Crystal & Symmetry & Theory & Result \\
\hline
Sr3Pt2Sn2 & Pbcm & r2SCAN meta-GGA & unit-cell volume 772.0 Å³; number of atoms in the cell 28 \\
W5Cu & Cmmm & HSE06 hybrid DFT & unit cell volume (Z = 2) 185.0 Å³ \\